Computed values

ferroelectric LiTaO3 [R3c] / PBEsol / unit cell volume (hexagonal axes) 315.8 Å³ / number of formula units Z 6 / volume per atom 10.53 Å³
iron disilicide (FeSi2) [No. 64] / r2SCAN0 / unit cell volume (48 atoms) 590.9 Å³ / volume per atom 12.31 Å³